DFT results

PBEsol0 run on alpha-P₂Zn₃ (space group No. 137), Se substitutional on Zn (site 3 of 3), sublattice concentration 1/24 finished: theoretical maximum bandgap in the neighbourhood of the Fermi energy = 1.784 eV, theoretical E_gap (HOMO-LUMO) = 1.784 eV [lab value: undoped P2Zn3 (tetragonal, P42/nmc): band gap = 1.5 eV (direct)]
DFT-PBEsol run on Au₅Ba₂Br₁₀Rb₁₃ (space group No. 1), closely spaced dopants finished: theoretical maximum bandgap in the neighbourhood of the Fermi energy = 2.602 eV, theoretical E_gap (HOMO-LUMO) = 0.000 eV
hybrid DFT (HSE06) run on La₃Mn₂O₁₄Sb₃ (space group No. 166), Fe substitutional on Mn (8-fold site), sublattice concentration 1/4 (remark: doubtful) finished: theoretical maximum bandgap in the neighbourhood of the Fermi energy = 1.215 eV
r2SCAN+D3(BJ)-ATM run on CaO₄Te (space group No. 13), Sb substitutional on Ca, sublattice concentration 1/8 finished: theoretical maximum bandgap in the neighbourhood of the Fermi energy = 1.687 eV, theoretical E_gap (HOMO-LUMO) = 0.000 eV
vdW-DF3-opt1 run on sphalerite TeZn, Bi substitutional on Zn, sublattice concentration 1/27 finished: theoretical maximum bandgap in the neighbourhood of the Fermi energy = 0.880 eV, theoretical E_gap (HOMO-LUMO) = 0.000 eV [lab value: undoped TeZn (F-43m): band gap = 2.3 eV (bulk)]
hybrid DFT (HSE06) run on AuI (space group Fddd), Cl substituting for I, 1 in 16 finished: theoretical maximum bandgap in the neighbourhood of the Fermi energy = 2.667 eV, theoretical E_gap (HOMO-LUMO) = 2.667 eV
HISS run on CdNa₂O₄Ti (space group No. 82) finished: theoretical maximum bandgap in the neighbourhood of the Fermi energy = 5.210 eV, theoretical E_gap (HOMO-LUMO) = 5.210 eV
TPSSh run on GaInSe₃ (space group No. 12), Al substitutional on Ga, sublattice concentration 1/6 finished: theoretical maximum bandgap in the neighbourhood of the Fermi energy = 1.376 eV, theoretical E_gap (HOMO-LUMO) = 1.376 eV